DFT (r2SCAN) run on Sr2Pd6SnAs (space group R-3m) finished: volume of the unit cell (hexagonal axes, Z = 3) = 669.9 Å³
DFT (PBEsol) run on NbHfN2 (space group Fd-3m) finished: volume of the unit cell (Z = 16) = 702.1 Å³
DFT (r2SCAN) run on MgS (space group F-43m) finished: volume of the unit cell = 181.5 Å³, number of atoms in the cell = 8
DFT (PBE) run on AlGa4As5 (space group R3m) finished: volume of the unit cell (hexagonal axes) = 711.9 Å³, number of formula units Z = 3
AM05 run on IrMoW2O8 (space group Cmm2) finished: volume of the unit cell (24 atoms) = 263.2 Å³, volume per atom = 10.97 Å³
PET-MAD-S 1.6 (machine-learned potential) run on KAuTe (space group P63/mmc) finished: volume of the unit cell (Z = 2) = 187.9 Å³, volume per atom = 31.32 Å³
DFT (r2SCAN) run on Al2Co2Si (space group P-3m1) finished: volume of the unit cell (Z = 1) = 63.33 Å³, volume per atom = 12.67 Å³
r2SCAN+rVV10 run on Mo2V2O11 (space group P-1) finished: volume of the unit cell = 380.1 Å³, number of formula units Z = 2
PBEsol+D3(BJ) run on AuSrBaP (space group F-43m) finished: volume of the unit cell (16 atoms) = 420.7 Å³
rVV10 run on GeSc4STe6 (space group P-3m1) finished: volume of the unit cell (12 atoms) = 343.1 Å³
PBE+D3(BJ) run on ZnSiN2 (space group R3m) finished: volume of the unit cell (hexagonal axes, 12 atoms) = 126.2 Å³
r2SCAN+rVV10 run on Cs4MgBi2 (space group R-3m) finished: volume of the unit cell (hexagonal axes) = 1209 Å³, number of atoms in the cell = 21
DFT (LDA) run on fcc Rh finished: volume of the unit cell (4 atoms) = 53.10 Å³, volume per atom = 13.28 Å³
MACE-MPA-0 (machine-learned potential) run on Ta3C2 (space group R-3m) finished: volume of the unit cell (hexagonal axes) = 190.7 Å³, number of atoms in the cell = 15
r2SCAN+rVV10 run on SnCdCs2F6 (space group Fm-3m) finished: volume of the unit cell (40 atoms) = 766.8 Å³, volume per atom = 19.17 Å³
MS1 run on ordered TaNiAl0.5In0.5 (space group P-4m2) finished: volume of the unit cell (6 atoms) = 98.39 Å³, volume per atom = 16.40 Å³